Compound  Symmetry  System  Method  Remark  Result  measured
CrMnV₂  Fm-3m  -  r2SCAN  -  E_f -0.12 eV per atom  -
Cl₈CuK₂U  P2/m  -  r²SCAN+U  -  formation energy relative to the convex hull 76 meV/atom; mass per unit volume 2.82 g/cm^3  -
Mn2Si  I4/mmm  -  r2SCAN  -  G 90.0 GPa; modulus of elasticity in tension 216 GPa; Poisson's ratio σ 0.20; mass per unit volume 6.38 g/cm^3; modulus of hydrostatic compression 115 GPa; AU 1.6  Mn2Si (phase not stated): density 6.2 g/cm³ (288 K)
BaCeLiS₃  Cmcm  -  r²SCAN+rVV10  -  formation energy relative to the convex hull 0.0 meV/atom; cohesive energy per atom 5.13 eV per atom; mass per unit volume 4.20 g/cm^3  -
MoS₄Zr  C2/m  -  r²SCAN+D3(BJ)  -  mass per unit volume 4.400 g/cm^3; mean nearest-neighbour (NN) spacing 2.460 angstrom; unit-cell edge length a 13.03 angstrom; b 3.423 angstrom; cell parameter along the c axis 5.961 angstrom; conventional-cell β 116.5 deg  -
Heusler AlHfNi₂  -  -  r²SCAN, from the Fermi surface  -  average plasma frequency 4.79 eV  -
Co₂EuSi₂  I4/mmm  -  r2SCAN  -  colour parameter L* 70; a* 5; CIE 1976 b* coordinate 0.00; chroma in the CIE L*a*b* colour space 5  -
4H-SiC/a-DyTaO₄ interface  -  -  r²SCAN with hybrid band edges  a learned potential made the glass; this method failed a lab check: barrier for electrons; 4f levels left out  band offset CBM(DyTaO₄) − CBM(4H-SiC) 0.363 eV  -
AlPd₂Y₂  C2/c  -  r2SCAN  -  G 32 GPa; modulus of elasticity in tension 87 GPa  -
Nb5Pb3  Cmmm  -  PET-MAD-S 1.6 (machine-learned potential)  -  V/N 20.4 Å^3/atom  -
AlBiO₆Ru  P4₂nm  -  r2SCAN  -  net magnetic moment μ 0.00 μB/atom  -
C₁₃H₁₄BrCuN₃O₆  P-1  -  r²SCAN+rVV10  -  magnetic moment on the copper atom 0.65 μB  -
GeSiO4  I-4  (112) surface, ending in O over 2 O and, on the other side, ending in O over GeSi  r2SCAN  -  mean surface energy γ 1.43 J/m^2; E − E_VBM of occupied surface states 2.61 eV; onset of empty surface states below the bulk CB edge 0.87 eV; azimuthally averaged mean surface stress (tensile > 0) -0.3 N/m  -
CsAlSbH  R3m  -  r²SCAN+rVV10  -  electron effective mass mn* (density of states) 2.3 m_e; electron effective density of states (Nc) at 300 K 8.5e+19 cm⁻³; energy of the next conduction band above the lowest one 0.65 eV; hole effective mass mp* 0.55 m_e; hole density-of-states effective mass 2.2 m_e; effective DOS Nv (T = 300 K) 7.9e+19 cm⁻³  -
C₁₂H₁₂N₂O₅S  P-1  -  r²SCAN+rVV10  -  electric field gradient (EFG) Vzz at sulfur nuclei 4.34 ×10²¹ V/m²; EFG asymmetry parameter η at the S site 0.37; absolute value of the nuclear quadrupole coupling constant of sulfur 7.28 MHz; max. NQR freq. (S) 3.72 MHz  -
HfLuNO₂  I2₁2₁2₁  -  MACE-MPA-0 (machine-learned potential)  -  bulk modulus B 193 GPa  -
Al₉MoNbTa  Fmm2  -  r2SCAN  -  electron-phonon mass enhancement parameter λ 0.487; electron MFP at 300 K 4.547 nm  -
AgBr₈Na₂Pu  P2/m  -  HSE06  -  calculated band-gap energy 0.72 eV  -
As₄HgMgSi₂  I-4  p-type carriers  HSE06+SOC  -  Seebeck coefficient at 300 K and a carrier concentration of 1e+18 cm⁻³ 430 μV K⁻¹; Seebeck coefficient at 300 K and a carrier concentration of 1e+19 cm⁻³ 255 μV K⁻¹; Seebeck coefficient at 300 K and a carrier concentration of 1e+20 cm⁻³ 142 μV K⁻¹; Seebeck coefficient at 300 K and a carrier concentration of 1e+21 cm⁻³ 73 μV K⁻¹  -
AgPtRhSn  F-43m  -  r2SCAN  -  number of electrons in occupied 4d states per Rh atom 8.6; EF-referenced center of mass of the occupied Rh 4d partial DOS -2.19 eV; number of electrons in occupied 5d states per Pt atom 9.2; EF-referenced center of mass of the occupied Pt 5d partial DOS -3.51 eV; number of electrons in occupied 4d states per Ag atom 9.8; EF-referenced center of mass of the occupied Ag 4d partial DOS -4.93 eV  -
strontium zirconium trioxide  Cmcm  (101) face  r²SCAN+rVV10  -  specific surface energy 1.51 J/m^2  -
CaCuO₃Sr  C2/m  -  r2SCAN  -  electron effective mass mn* (density of states) 4.9 m_e; electron effective density of states (Nc) at 300 K 2.7e+20 cm⁻³; energy separation to the next conduction band of the same spin 0.02 eV; hole effective mass mp* 0.82 m_e; hole density-of-states effective mass 3.4 m_e; effective DOS Nv (T = 300 K) 1.6e+20 cm⁻³  -
Tl2VBr5Cl  I4mm  -  r²SCAN+U+rVV10 shifted to the HSE06 gap  -  RI (long-wavelength limit) 2.39; optical permittivity ε_opt 5.69; n at 589 nm 2.87; zero-frequency electronic birefringence Δn(0) 0.224; refractive-index anisotropy at 589 nm 0.182; direct optical absorption onset E_onset at 1 μm⁻¹ 1.63 eV  -
copper manganite  P2₁/c  -  r²SCAN+U  -  bulk modulus B 145 GPa  CuMn2O4 (Fd-3m): bulk modulus 198 GPa
F₄PTl  C2  -  AFQMC  -  cohesive energy per atom 3.750 eV per atom  -
O₆SnTa₂  C2/c  chlorine at the oxygen position (ClO), site 8f at 0.07 0.08 0.59  HSE06  further charges may be stable  (−/+) defect level above the top of the valence band 2.59 eV; (−/+) defect level below the bottom of the conduction band 0.44 eV  -
As₂Ni₁₃  P-1  -  r2SCAN  -  intraband plasma frequency 3.19 eV; rms Fermi velocity ⟨v_F²⟩^(1/2) 1.97 ×10⁵ m/s; resistivity–mean free path product (ρλ) 12.8 ×10⁻¹⁶ Ω m²; lowest plasma frequency ωp 2.92 eV; max. plasma freq. 3.63 eV; resistivity scaling figure of merit ρλ for the best axis 10.3 ×10⁻¹⁶ Ω m²  -
Br₂I₄NbRb₂  C2/m  -  vdW-DF-cx  -  calculated band-gap energy 0.00 eV  -
Sc₆Se₅Te  C2/m  -  r2SCAN  -  daylight transmittance of a 10 nm film 75 %; bandwidth of hyperbolic dispersion 0.00 eV; mean imaginary part of the interband dielectric function from 800 to 2500 nm 20  -
Ge/AlAs₀.₈₇₅P₀.₁₂₅ interface on GaAs(110)  -  -  HSE06+SOC  -  band offset VBM(Ge) − VBM(AlAs₀.₈₇₅P₀.₁₂₅) 1.310 eV; calculated band gap of Ge 0.711 eV; calculated band gap of AlAs₀.₈₇₅P₀.₁₂₅ 1.987 eV  -
BaGeF  R-3m  -  r2SCAN  -  number of electrons in occupied 5p states per Ba atom 5.9; EF-referenced center of mass of the occupied Ba 5p partial DOS -13.80 eV; number of electrons in occupied 4s states per Ge atom 1.5; EF-referenced center of mass of the occupied Ge 4s partial DOS -8.26 eV; number of electrons in occupied 4p states per Ge atom 3.0; EF-referenced center of mass of the occupied Ge 4p partial DOS -2.44 eV  -
In₄Rh₄Y₃  Immm  -  r2SCAN  -  density of states at the Fermi level 0.50 per eV per atom  -